Calculated properties

lanthanum hafnium oxide pyrochlore, valence-band holes by r2SCAN with spin–orbit coupling => thermoelectric power at 300 K and a carrier density of 1e+18 cm⁻³ 568 μV/K, thermoelectric power at 300 K and a carrier density of 1e+19 cm⁻³ 372 μV/K, thermoelectric power at 300 K and a carrier density of 1e+20 cm⁻³ 195 μV/K, thermoelectric power at 300 K and a carrier density of 1e+21 cm⁻³ 112 μV/K
PbVO6P in P2_1/c by r2SCAN shifted to the HSE06 gap => photon energy at which the direct absorption coefficient reaches 1 μm⁻¹ 3.74 eV, calculated onset energy in excess of the band gap Eg 0.09 eV, photon energy at which the direct absorption coefficient reaches 10 μm⁻¹ 3.97 eV, direct-transition absorption coefficient α(589 nm) 0.00 per μm, maximum theoretical PV efficiency for a 0.5-micrometer-thick absorber (direct absorption only) 0.5 %
intermetallic Sc3RuAl2 in P4/mmm by r²SCAN => small-sphere absorption in water over the 400–700 nm range 12 μm²/μm³, small-sphere absorption in water over the 700–1350 nm range 3.7 μm²/μm³
potassium silver niobium selenide (KAg2NbSe4) in Ama2 by r2SCAN+rVV10 => energy offset between the first and second valence bands 0.07 eV
intermetallic Fe6CoNi in R-3m by r²SCAN => ΔEf -0.09 eV/atom
(0001) intermetallic Au2Al3Pb surface in P-3m1 by GGA-PBEsol => surface energy γ 0.29 J m-2
Ba2RbIO6 in R-3 by r²SCAN => me* in the ab plane 0.61 m_0, effective electron mass in the c direction 0.65 m_0
vanadium tin tungsten sulfide (V2SnWS8) in Pmm2 by r2SCAN+D3(BJ) => density ρ 4.848 g/cm³, average nearest-neighbor distance 2.403 angstrom, a-axis length 3.265 angstrom, b lattice parameter 12.11 angstrom, length of lattice vector c 5.724 angstrom, mean Sn-site bond distance (CN = 6) 2.531 angstrom
D022 vanadium trialuminide, Pd-for-Al substitution (site 1 of 2), on 1 of 27 sublattice sites by PET-MAD-S 1.6 (machine-learned potential) => ΔE_sub 0.27 eV
orthorhombic silicon disulfide in Ibam by OFR2 => calculated E_gap 2.90 eV
Ti2MnCoPt2Al2 in P-4m2 by r²SCAN => mean Bader atomic volume of titanium 9.1 Å3, mean Bader atomic volume of manganese 14.5 Å3, mean Bader atomic volume of cobalt 14.7 Å3, mean Bader atomic volume of platinum 25.5 Å3, mean Bader atomic volume of aluminum 6.0 Å3
lithium mercury palladium fluoride (Li2HgPdF8) in Cmmm by HSE => calculated minimum direct band gap 3.35 eV, calculated Eg (with SOC) 3.15 eV, calculated smallest direct gap including spin–orbit coupling (SOC) 3.29 eV
TlCrO3 in Pnma by r2SCAN+U => electron DOS mass mde 0.36 m_0, conduction band effective density of states Nc at 300 K 5.5e+18 cm^-3, energy distance to the next-lowest conduction band with the same spin orientation 1.80 eV, hole mass 3.1 m_0, m*_DOS,h 3.1 m_0, effective density of states in the valence band at 300 K 1.4e+20 cm^-3
intermetallic ZrRu7 in Fm-3m by GGA-PBEsol => Poisson's ratio (Hill) 0.279, longitudinal sound speed in the polycrystalline material 6.502 km s⁻¹, isotropic aggregate VS 3.597 km s⁻¹, elastic Debye temperature θD 493.9 K
Sr6N3BrF2 in P-3m1 by r²SCAN => conduction-band effective mass 0.42 m_0
Ba6Si2I3Cl in C2/m by r2SCAN+rVV10 => mean Bader atomic volume of barium 31.8 Å3, mean Bader atomic volume of silicon 51.8 Å3, mean Bader atomic volume of iodine 55.2 Å3, mean Bader atomic volume of chlorine 35.9 Å3
titanium rhodium hydride (Ti2Rh6H) in Fm-3m by r²SCAN => mean atomic volume 12.6 Å^3/atom
hafnium cobalt boride (HfCoB4) in Cmmm by r²SCAN => closest B–B contact distance 1.69 angstrom, NN Co–B separation 2.14 angstrom, NN Hf–B separation 2.47 angstrom
(110) intermetallic Sc2RuNi surface in Fm-3m, film thickness 6.7 Å by r²SCAN => average nearest-neighbor distance 2.674 angstrom, film thickness (nucleus to nucleus) 4.537 angstrom, min. internuclear distance 2.597 angstrom
Zn2Ir2CoMnTa2 in P-4m2 by r²SCAN => saturation magnetization 0.17 T, Fermi-level spin polarization -20 %
Sm3MnGaS7 in P63 by r²SCAN => largest local spin moment inside an atomic sphere, neglecting 4f moments 4.20 μB, mean spin-splitting energy over the uppermost 1 eV of the occupied bands 0.019 eV, avg. spin splitting (CBM to CBM + 1 eV) 0.021 eV, ΔE (lowest non-altermagnetic order minus lowest altermagnetic order) 0.1 meV per magnetic atom
C11H9ClN4OS2 in P-1 by r2SCAN+rVV10 => energy above the ground-state hull 331 meV/atom, cohesive energy of the solid 4.84 eV/atom, density ρ 1.62 g/cm³
strontium calcium molybdenum oxide (Sr2CaMoO6) in Pmmn, (100) surface, outermost layer 2 O, subsurface Sr2CaMoO2 and, on the other side, outermost layer O, subsurface O by r²SCAN => occupied surface-state level above the bulk VBM 0.85 eV, half the trace of the mean surface stress tensor (tensile positive) 3.1 N/m
SrAg2P4O12 in P4/nbm, at 600 K by r²SCAN => cubic anharmonicity of the forces at classical thermal amplitudes as a percentage of the harmonic term 19, percentage contribution of four-phonon processes to the scattering of heat-carrying phonons 25, Wigner coherence term as a percentage of total κL 44
scandium magnesium carbide (Sc3MgC) in Pm-3m by r²SCAN => saturation magnetization 0.12 T, Fermi-level spin polarization -27 %
Bi3Ti3O11 in Pn-3 by GGA-PBEsol => total magnetic moment per atom 0.00 μ_B/atom
strontium hafnium zirconium nitride (SrHfZr2N4) in R3m by r²SCAN => worst-axis resistivity scaling figure of merit ρ0 × λ 26.7 ×10⁻¹⁶ Ω m²
CaV2O9P2 in Pnma, absolute temperature 300 K by r2SCAN+U => κL 2.1 W/m-K, isotopically pure κph 2.1 W/m-K, κph with boundary scattering for 100 nm grains 1.8 W/m-K, phonon thermal diffusivity 0.89 mm²/s, ρc_v 2.31 MJ/(m³ K), specific-heat-weighted anharmonic phonon linewidth in percent of frequency 3.4
lithium silver rhodium chloride (LiAgRhCl6) in P-31c by r²SCAN => (Vxx − Vyy)/Vzz at the Cl site 0.46, magnitude of the Cl quadrupole coupling constant 40.0 MHz, max. NQR freq. (Cl) 20.7 MHz
lanthanum zirconium telluride (LaZrTe3) in C2/m by r2SCAN+rVV10 => bulk modulus B0 49 GPa
KH3Cl4 in R-3c by r²SCAN (remark: without LO-TO splitting) => highest optical phonon frequency at Γ 2317 cm-1
intermetallic Ca2Pt2InGa3 in Cm by r²SCAN => per-atom electron population of the occupied Ga(4s) states 1.3, mean energy of the filled gallium 4s states measured from the Fermi level -6.42 eV, per-atom electron population of the occupied Ga(4p) states 2.4, mean energy of the filled gallium 4p states measured from the Fermi level -3.01 eV